First-principles data

| Crystal | Symmetry | Functional | Remark | Calculated binding energy of the exciton that the optical gap counts [eV] |
|---|---|---|---|---|
| trigonal O7Si2Tl6 | P-3 | the Wannier-Mott model (on r2SCAN's masses and permittivity) | by the Wannier-Mott model | 0.25 |